Computed values

| Crystal | Symmetry | Functional | Remark | r2SCAN transition-state energy for CO<sub>2</sub> dissociation [eV] |
|---|---|---|---|---|
| Ca<sub>3</sub>Cu<sub>4</sub>Sn<sub>4</sub>(121) slab | Immm | r²SCAN | on (121), C next to Cu, O to Ca, at a higher saddle than the lowest, with the bond at 1.89 Å | -0.01 |